[DFT-r2SCAN] Zn2PdZr2 (P4/mbm): abs(CQ) for Pd = 167 MHz, highest nuclear quadrupole resonance frequency of palladium = 50.2 MHz, electric field gradient Vzz at Zn = -0.86 ×10²¹ V/m², asymmetry parameter of the electric field gradient at Zn = 0.56, abs(CQ) for Zn = 2.55 MHz, highest nuclear quadrupole resonance frequency of zinc = 0.725 MHz
[DFT-r2SCAN] Ce2HfVN5 (Cmc21): abs(CQ) for V = 5.61 MHz, highest nuclear quadrupole resonance frequency of vanadium = 1.12 MHz
[r2SCAN+rVV10] La2ZnBi4 (P-4m2): abs(CQ) for Zn = 4.29 MHz, highest nuclear quadrupole resonance frequency of zinc = 1.29 MHz
[DFT-r2SCAN] Mn2Fe4Ga2C (P4/mmm): abs(CQ) for Ga = 2.82 MHz, highest nuclear quadrupole resonance frequency of gallium = 1.41 MHz, electric field gradient Vzz at C = 0.10 ×10²¹ V/m², asymmetry parameter of the electric field gradient at C = 0.00
[DFT-r2SCAN] Ni3ZrSi2 (P6/mmm): abs(CQ) for Ni = 2.78 MHz, highest nuclear quadrupole resonance frequency of nickel = 1.53 MHz, electric field gradient Vzz at Si = -4.17 ×10²¹ V/m², asymmetry parameter of the electric field gradient at Si = 0.00
[DFT-r2SCAN] LaScMgZn (P4mm): abs(CQ) for Sc = 11.9 MHz, highest nuclear quadrupole resonance frequency of scandium = 2.55 MHz, electric field gradient Vzz at Mg = -0.31 ×10²¹ V/m², asymmetry parameter of the electric field gradient at Mg = 0.00, abs(CQ) for Mg = 1.48 MHz, highest nuclear quadrupole resonance frequency of magnesium = 0.445 MHz
[r2SCAN+U] SrCo2(PO4)2·2H2O (C2/m): abs(CQ) for Co = 105 MHz, highest nuclear quadrupole resonance frequency of cobalt = 20.9 MHz, electric field gradient Vzz at P = 1.43 ×10²¹ V/m², asymmetry parameter of the electric field gradient at P = 0.72
[r2SCAN+rVV10] Zn2(O2)F4 (C2/m): abs(CQ) for O = 8.83 MHz, highest nuclear quadrupole resonance frequency of oxygen = 2.65 MHz
[DFT-r2SCAN] Ga3Zn4Ba2Ge (P-4m2): abs(CQ) for Ge = 45.5 MHz, highest nuclear quadrupole resonance frequency of germanium = 7.59 MHz
[DFT-r2SCAN] LaTaP2O12S (Cc): abs(CQ) for Ta = 1568 MHz, highest nuclear quadrupole resonance frequency of tantalum = 329 MHz, electric field gradient Vzz at S = -3.37 ×10²¹ V/m², asymmetry parameter of the electric field gradient at S = 0.32, abs(CQ) for S = 5.65 MHz, highest nuclear quadrupole resonance frequency of sulfur = 2.88 MHz
[r2SCAN+U] Pu3CaRb4O12 (Im-3m): abs(CQ) for Ca = 0.089 MHz, highest nuclear quadrupole resonance frequency of calcium = 0.019 MHz
[r2SCAN+rVV10] Au2Sr2Sb (Immm): abs(CQ) for Sb = 279 MHz, highest nuclear quadrupole resonance frequency of antimony = 83.3 MHz
[DFT-r2SCAN] Sn2AgCuCa (I-4m2): abs(CQ) for Cu = 0.989 MHz, highest nuclear quadrupole resonance frequency of copper = 0.494 MHz, electric field gradient Vzz at Ag = -0.75 ×10²¹ V/m², asymmetry parameter of the electric field gradient at Ag = 0.00, electric field gradient Vzz at Sn = 6.40 ×10²¹ V/m², asymmetry parameter of the electric field gradient at Sn = 0.19
[r2SCAN+rVV10] CrSb2S6 (C2/m): abs(CQ) for Sb = 37.7 MHz, highest nuclear quadrupole resonance frequency of antimony = 10.3 MHz
[r2SCAN+U] NaFe3(SO4)2(OH)6 (C2): abs(CQ) for S = 2.59 MHz, highest nuclear quadrupole resonance frequency of sulfur = 1.30 MHz
[r2SCAN+rVV10] K2CaMgBr6 (P21/c): abs(CQ) for Ca = 0.308 MHz, highest nuclear quadrupole resonance frequency of calcium = 0.066 MHz, electric field gradient Vzz at Mg = 0.169 ×10²¹ V/m², asymmetry parameter of the electric field gradient at Mg = 0.71, abs(CQ) for Mg = 0.814 MHz, highest nuclear quadrupole resonance frequency of magnesium = 0.226 MHz
[DFT-r2SCAN] Ag2PO4 (I4/mmm): abs(CQ) for O = 5.01 MHz, highest nuclear quadrupole resonance frequency of oxygen = 1.35 MHz
[r2SCAN+rVV10] HgCs3I3 (R-3): abs(CQ) for I = 14.4 MHz, highest nuclear quadrupole resonance frequency of iodine = 4.26 MHz
[DFT-r2SCAN] Y2CrZnAs2O2 (P-4m2): abs(CQ) for As = 43.9 MHz, highest nuclear quadrupole resonance frequency of arsenic = 22.0 MHz
[DFT-r2SCAN] Zr3Pd2PtAl3 (P-62m): abs(CQ) for Pd = 223 MHz, highest nuclear quadrupole resonance frequency of palladium = 66.8 MHz, electric field gradient Vzz at Al = 0.83 ×10²¹ V/m², asymmetry parameter of the electric field gradient at Al = 0.52, abs(CQ) for Al = 2.94 MHz, highest nuclear quadrupole resonance frequency of aluminum = 0.841 MHz
[DFT-r2SCAN] PdNi2CoN (P4/mmm): abs(CQ) for Ni = 9.33 MHz, highest nuclear quadrupole resonance frequency of nickel = 4.84 MHz, electric field gradient Vzz at N = -0.85 ×10²¹ V/m², asymmetry parameter of the electric field gradient at N = 0.00, abs(CQ) for N = 0.422 MHz, highest nuclear quadrupole resonance frequency of nitrogen = 0.316 MHz
[r2SCAN+rVV10] InCsP2Se7 (C2): abs(CQ) for In = 42.9 MHz, highest nuclear quadrupole resonance frequency of indium = 6.61 MHz, electric field gradient Vzz at P = 2.59 ×10²¹ V/m², asymmetry parameter of the electric field gradient at P = 0.13
[r2SCAN+rVV10] AuRb4OI (Cmcm): abs(CQ) for I = 58.2 MHz, highest nuclear quadrupole resonance frequency of iodine = 17.3 MHz
[DFT-r2SCAN] In2ZnPd5 (Pbam): abs(CQ) for In = 40.6 MHz, highest nuclear quadrupole resonance frequency of indium = 6.75 MHz
[DFT-r2SCAN] AuNiLaCa (Amm2): abs(CQ) for La = 14.9 MHz, highest nuclear quadrupole resonance frequency of lanthanum = 2.86 MHz, electric field gradient Vzz at Ni = -4.21 ×10²¹ V/m², asymmetry parameter of the electric field gradient at Ni = 0.96, abs(CQ) for Ni = 16.5 MHz, highest nuclear quadrupole resonance frequency of nickel = 9.42 MHz
[r2SCAN+rVV10] CsSbSiS4 (P21/m): abs(CQ) for Sb = 207 MHz, highest nuclear quadrupole resonance frequency of antimony = 60.2 MHz, electric field gradient Vzz at Si = -2.51 ×10²¹ V/m², asymmetry parameter of the electric field gradient at Si = 0.07
[DFT-r2SCAN] kusachiite (CuBi2O4): abs(CQ) for Cu = 14.5 MHz, highest nuclear quadrupole resonance frequency of copper = 7.24 MHz, electric field gradient Vzz at O = -5.18 ×10²¹ V/m², asymmetry parameter of the electric field gradient at O = 0.45, abs(CQ) for O = 3.21 MHz, highest nuclear quadrupole resonance frequency of oxygen = 0.927 MHz
[r2SCAN+rVV10] C12H10Cl2N2S2 (P21/c): abs(CQ) for S = 28.6 MHz, highest nuclear quadrupole resonance frequency of sulfur = 15.3 MHz, electric field gradient Vzz at Cl = 36.5 ×10²¹ V/m², asymmetry parameter of the electric field gradient at Cl = 0.08, abs(CQ) for Cl = 72.1 MHz, highest nuclear quadrupole resonance frequency of chlorine = 36.1 MHz
[DFT-r2SCAN] Ba3SrMg (Pm-3m): abs(CQ) for Mg = 4.46 MHz, highest nuclear quadrupole resonance frequency of magnesium = 1.33 MHz
[r2SCAN+rVV10] C2H8N2S2Zn2 (Pbca): abs(CQ) for S = 5.17 MHz, highest nuclear quadrupole resonance frequency of sulfur = 2.74 MHz
[DFT-r2SCAN] SrCaSi4 (P-3m1): abs(CQ) for Ca = 1.23 MHz, highest nuclear quadrupole resonance frequency of calcium = 0.263 MHz
[r2SCAN+rVV10] NpSr2Te4 (Pbam): abs(CQ) for Sr = 22.0 MHz, highest nuclear quadrupole resonance frequency of strontium = 3.48 MHz